Simulation summary

Li2V3O4F4 [#6] by PBE+U => volume of the conventional unit cell 149.4 Å³, number of atoms in the cell 13
Zr4AgGa [#97] by PBEsol => volume of the conventional unit cell (Z = 2) 241.2 Å³
AlSiCN [#31] by HSE06 => cell volume V (Z = 2) 82.80 Å³, volume per atom 10.35 Å³
Sr2NI [R-3m] by r²SCAN => conventional cell volume (hexagonal axes, Z = 3) 324.6 Å³
tetragonal AgInS2 by SevenNet-l3i5 (machine-learned potential) => volume of the conventional unit cell 404.7 Å³, number of atoms in the cell 16
Na3In3OsO8 [#166] by r²SCAN => unit cell volume (hexagonal axes, 45 atoms) 586.8 Å³, volume per atom 13.04 Å³
Ta2W2Ir [#139] by HSE06 => cell volume V (10 atoms) 163.2 Å³
Ge5Si7 [#156] by Tersoff (force field) => unit cell volume (Z = 1) 252.7 Å³
InGa3Al2N6 [C2] by PET-OMAD-S (machine-learned potential) => conventional cell volume (Z = 2) 280.2 Å³
CsLaSeTe [#160] by PBEsol => cell volume V (hexagonal axes) 457.4 Å³, number of atoms in the cell 12
Nb2Mo5Co [#47] by PBEsol => conventional cell volume 122.1 Å³, number of atoms in the cell 8
L12 TiIr3 by PET-OMAD-S (machine-learned potential) => conventional cell volume 56.23 Å³, number of formula units Z 1, volume per atom 14.06 Å³